crystal & symmetry & theory & volume of the unit cell (16 atoms) [Å³] \\
\hline
ordered ZnS$_{0.75}$Te$_{0.25}$ & #8 & GGA-PBEsol & 340.4 \\